Computed values

r2SCAN gives orthorhombic RuCuO4 in Cmmm, #65 a unit cell volume of 120.7 Å³ and a number of formula units Z of 2.

LDA predicts that tetragonal ordered Cd0.5Hg0.5Se in P-4m2, #115 has a unit cell volume (4 atoms) of 111.4 Å³.

r²SCAN+rVV10 gives tetragonal BiPtK in I4/mmm, #139 a unit cell volume of 343.8 Å³ and a number of atoms in the cell of 12.

PBEsol gives orthorhombic PbBaO3 a cell volume V of 313.3 Å³, a number of formula units Z of 4 and a volume per atom of 15.67 Å³.

r²SCAN+rVV10 predicts that monoclinic LaNCl in C2/m, #12 has a cell volume (12 atoms) of 259.7 Å³ and a volume per atom of 21.64 Å³.

r²SCAN+rVV10 predicts that rhombohedral AgSrTeI in R-3m, #166 has a unit-cell volume (hexagonal axes, Z = 6) of 835.9 Å³.

SevenNet-0 (machine-learned potential) gives trigonal HgZn5S6 in P3m1, #156 a cell volume of 255.0 Å³ and a number of atoms in the cell of 12.

PBEsol predicts that tetragonal ordered Mg0.5Cd0.5Se in I-42d, #122 has a cell volume of 434.3 Å³ and a number of atoms in the cell of 16.

PBE+D3(BJ) predicts that W2TaReS8 in P-6m2 has a unit-cell volume (12 atoms) of 212.5 Å³.

HSE06 gives trigonal Mg5HgS3Se3 in P3m1, #156 a unit-cell volume of 300.4 Å³, a number of atoms in the cell of 12 and a volume per atom of 25.03 Å³.

HSE06 predicts that AgMg2AlSe4 in Pmn21 has a unit-cell volume (Z = 2) of 410.9 Å³ and a volume per atom of 25.68 Å³.

PET-OMat-S (machine-learned potential) predicts that monoclinic Sc2Y3SiTe5 in C2/m, #12 has a unit cell volume (Z = 2) of 651.9 Å³ and a volume per atom of 29.63 Å³.

PBE predicts that tetragonal ZnLi2OSe in P4/mmm, #123 has a unit cell volume (5 atoms) of 64.49 Å³ and a volume per atom of 12.90 Å³.

r²SCAN+rVV10 predicts that tetragonal ordered Na0.5Li0.5Cl in I4_1/amd, #141 has a unit cell volume (16 atoms) of 306.4 Å³ and a volume per atom of 19.15 Å³.

SOGGA gives HgAlSI in P3m1 a cell volume V of 112.1 Å³ and a number of atoms in the cell of 4.

SevenNet-l3i5 (machine-learned potential) predicts that hexagonal Y3CCl5 in P-62m, #189 has a cell volume V (9 atoms) of 226.6 Å³.